Stillinger-Weber (force field) gives ordered HgS0.2Te0.8 in Imm2 (+2% equibiaxial strain in (010)) an energy relative to the unstrained cell of 4.777 meV/atom and a mean in-plane stress, positive in tension of 1.209 GPa.

r²SCAN+D3(BJ) gives wolframite-type scandium tantalate (+1% uniaxial strain parallel to [100]) an energy relative to the unstrained cell of 0.607 meV/atom and a uniaxial stress, positive in tension of 1.706 GPa.

SevenNet-l3i5 (machine-learned potential) predicts that C5CrMo2Zr2 in R3m (-1% uniaxial strain parallel to [0001]) has an energy relative to the unstrained cell of 0.916 meV/atom and a uniaxial stress, positive in tension of -2.652 GPa.

MACE-MPA-0 (machine-learned potential) predicts that Pd5Ti3 in P4/mmm (+3% equibiaxial strain in (001)) has an energy relative to the unstrained cell of 19.31 meV/atom and a mean in-plane stress, positive in tension of 6.425 GPa.

PET-OMat-S (machine-learned potential) predicts that AgNi2PdSn2 in Cmmm (+2.4% equibiaxial strain in (100)) has an energy relative to the unstrained cell of 9.392 meV/atom and a mean in-plane stress, positive in tension of 3.493 GPa.

MACE-MPA-0 (machine-learned potential) gives Hf3Zr2N4 in C2/m (-1.2% biaxial strain in the (001) plane) an energy relative to the unstrained cell of 5.149 meV/atom and a mean in-plane stress, positive in tension of -5.320 GPa.

LDA predicts that Pb4SSe2Te in P4/mmm (-1% biaxial strain in the (001) plane) has an energy relative to the unstrained cell of 2.896 meV/atom and a mean in-plane stress, positive in tension of -1.722 GPa.

PET-MAD-S 1.6 (machine-learned potential) gives ordered Ba0.25Ca0.75S in Cmmm (shear strain of +1.5% between the [001] and [100] directions) an energy relative to the unstrained cell of 0.896 meV/atom and a shear stress of 0.730 GPa.

PBEsol gives ordered CdS0.8Se0.2 in I4/m (-2% uniaxial strain parallel to [001]) an energy relative to the unstrained cell of 3.246 meV/atom and a uniaxial stress, positive in tension of -2.553 GPa.

HSE06 predicts that Cr3Sb8W in P422 ((110) biaxial strain, ε∥ = -3.6%, ε⊥ = 0) (remark: doubtful) has an energy relative to the unstrained cell of 34.51 meV/atom and a mean in-plane stress, positive in tension of -7.641 GPa.

vdW-DF3-opt2 predicts that AlBNP in P3m1 (-0.75% equibiaxial strain in (0001)) has an energy relative to the unstrained cell of 1.823 meV/atom and a mean in-plane stress, positive in tension of -3.343 GPa.

r2SCAN predicts that CaO2 (calcium peroxide) in C2/c (+1% uniaxial strain parallel to [010]) has an energy relative to the unstrained cell of 0.513 meV/atom and a uniaxial stress, positive in tension of 1.336 GPa.

r²SCAN+rVV10 predicts that PtS2Se2Sn in P-3m1 (+2% equibiaxial strain in (0001)) has an energy relative to the unstrained cell of 8.452 meV/atom and a mean in-plane stress, positive in tension of 2.971 GPa.

SevenNet-0+D3(BJ) (machine-learned potential) gives ordered In0.5Ga0.5Se0.75Te0.25 in Cm ((100) biaxial strain, ε∥ = +2%, ε⊥ = 0) an energy relative to the unstrained cell of 5.992 meV/atom and a mean in-plane stress, positive in tension of 1.593 GPa.

PBEsol predicts that Br3CaIK2 in Cm (+1% uniaxial strain parallel to [010]) has an energy relative to the unstrained cell of 0.301 meV/atom and a uniaxial stress, positive in tension of 0.283 GPa.

PBEsol predicts that FrYSe2 in R-3m (+1.6% uniaxial strain along [11-20]) has an energy relative to the unstrained cell of 1.310 meV/atom and a uniaxial stress, positive in tension of 0.816 GPa.